According to r2SCAN with HSE06 band edges, a Si-on-N substitution (Si_N) in Sr₅Mo₂N₇ (P1̄) (Wyckoff 2i, x = 0.03, y = 0.55, z = 0.82, growth conditions giving the defect its lowest formation energy) has an E_f(q = +1, EF = E_VBM) of 2.77 eV, an E_f(q = 0, EF = E_VBM) of 2.90 eV and an E_f(q = -1, EF = E_VBM) of 3.74 eV.

According to r2SCAN with HSE06 band edges, a F-site vacancy (V_F) in SrAgSF (P4/nmm) (at the allowed chemical potentials that minimize its formation energy) (remark: The perfect crystal gains by a distortion that a defect or a carrier set off in another calculation, so it is probably unstable at 0 K, and these numbers are for the undistorted form) has an E_f(q = +1, EF = E_VBM) of 0.00 eV and an E_f(q = 0, EF = E_VBM) of 2.30 eV.

According to r2SCAN with HSE06 band edges, a Pr-on-Ce substitution (Pr_Ce) in stetindite (CeSiO₄) (at the allowed chemical potentials that minimize its formation energy) (remark: further charges may be stable) has an E_f(q = +1, EF = E_VBM) of 2.29 eV, an E_f(q = 0, EF = E_VBM) of 2.03 eV and an E_f(q = -1, EF = E_VBM) of 2.47 eV.

According to r2SCAN with HSE06 band edges, an Al-on-Mg substitution (Al_Mg) in MgHf₂O₅ (Cmcm) (at the allowed chemical potentials that minimize its formation energy) (remark: further charges may be stable) has an E_f(q = +1, EF = E_VBM) of -3.69 eV, an E_f(q = 0, EF = E_VBM) of 1.71 eV, an E_f(q = -1, EF = E_VBM) of 7.73 eV, an E_f(q = -2, EF = E_VBM) of 13.70 eV and an E_f(q = -3, EF = E_VBM) of 20.25 eV.

At the r2SCAN with HSE06 band edges level, a Mg-site vacancy (V_Mg) in La₂MgGeO₆ (R3̄) (at the allowed chemical potentials that minimize its formation energy) (remark: further charges may be stable) shows an E_f(q = +4, EF = E_VBM) of 0.79 eV, an E_f(q = +3, EF = E_VBM) of 1.45 eV, an E_f(q = +2, EF = E_VBM) of 1.82 eV, an E_f(q = +1, EF = E_VBM) of 2.89 eV, an E_f(q = 0, EF = E_VBM) of 4.04 eV and an E_f(q = -2, EF = E_VBM) of 6.04 eV.

At the r2SCAN with HSE06 band edges level, a S-site vacancy (V_S) in Sr₂Zn₂O₂SeS (P3m1) (at the allowed chemical potentials that minimize its formation energy) shows an E_f(q = +2, EF = E_VBM) of -1.23 eV, an E_f(q = +1, EF = E_VBM) of 0.47 eV, an E_f(q = 0, EF = E_VBM) of 1.82 eV, an E_f(q = -1, EF = E_VBM) of 4.60 eV and an E_f(q = -2, EF = E_VBM) of 7.61 eV.

According to r2SCAN with HSE06 band edges, interstitial N in Ba3P6O6N8 (P-3) (in equilibrium with the phases into which the crystal would decompose) (remark: further charges may be stable) has an E_f(q = +1, EF = E_VBM) of 3.69 eV, an E_f(q = 0, EF = E_VBM) of 5.60 eV, an E_f(q = -1, EF = E_VBM) of 7.33 eV and an E_f(q = -2, EF = E_VBM) of 9.29 eV.

According to r2SCAN with HSE06 band edges, an Al-on-Ge substitution (Al_Ge) in CdGeAsP (I2₁2₁2₁) (at the allowed chemical potentials that minimize its formation energy) has an E_f(q = +1, EF = E_VBM) of 1.37 eV, an E_f(q = 0, EF = E_VBM) of 0.84 eV and an E_f(q = -1, EF = E_VBM) of 0.85 eV.

According to r2SCAN+rVV10 with HSE06 band edges, Fe on V's site in Tl3VSe4 (I-43m) (in the growth that favours it most) (remark: further charges may be stable) has an E_f(q = +3, EF = E_VBM) of -0.11 eV, an E_f(q = +2, EF = E_VBM) of 0.14 eV, an E_f(q = +1, EF = E_VBM) of 0.28 eV, an E_f(q = 0, EF = E_VBM) of 1.14 eV, an E_f(q = -1, EF = E_VBM) of 2.09 eV and an E_f(q = -2, EF = E_VBM) of 3.13 eV.

According to r2SCAN with HSE06 band edges, a La-on-Ca substitution (La_Ca) in Sr₂CaBN₃ (P4/mmm) (at the allowed chemical potentials that minimize its formation energy) has an E_f(q = +1, EF = E_VBM) of -1.18 eV and an E_f(q = 0, EF = E_VBM) of 0.52 eV.

At the r2SCAN with HSE06 band edges level, a Li-on-Mg substitution (Li_Mg) in SrMgF₄ (Cmc2₁) (at the allowed chemical potentials that minimize its formation energy) (remark: further charges may be stable) shows an E_f(q = 0, EF = E_VBM) of 0.69 eV and an E_f(q = -1, EF = E_VBM) of 3.53 eV.

At the r2SCAN with HSE06 band edges level, interstitial Li (Liᵢ) in ZnO (at the allowed chemical potentials that minimize its formation energy) shows an E_f(q = +1, EF = E_VBM) of -1.52 eV and an E_f(q = 0, EF = E_VBM) of 0.98 eV.

According to r2SCAN with HSE06 band edges, a Mg-on-Cu substitution (Mg_Cu) in CuInSiS₄ (I4̄) (at the allowed chemical potentials that minimize its formation energy) has an E_f(q = +1, EF = E_VBM) of -0.92 eV and an E_f(q = -1, EF = E_VBM) of 4.04 eV.

At the r2SCAN+rVV10 with HSE06 band edges level, a N-on-Te substitution (N_Te) in Zn₄TeSe₃ (P4̄3m) (at the allowed chemical potentials that minimize its formation energy) shows an E_f(q = 0, EF = E_VBM) of 2.33 eV and an E_f(q = -1, EF = E_VBM) of 2.43 eV.

According to r2SCAN+rVV10 with HSE06 band edges, a Br-on-Se substitution (Br_Se) in AgInP₂Se₆ (P3̄1c) (at the allowed chemical potentials that minimize its formation energy) has an E_f(q = +1, EF = E_VBM) of 0.45 eV, an E_f(q = 0, EF = E_VBM) of 1.33 eV and an E_f(q = -1, EF = E_VBM) of 2.31 eV.

At the r2SCAN with HSE06 band edges level, a Cr-on-Y substitution (Cr_Y) in γ-Y₂Si₂O₇ (P2₁/c) (at the allowed chemical potentials that minimize its formation energy) shows an E_f(q = -3, EF = E_VBM) of 19.20 eV.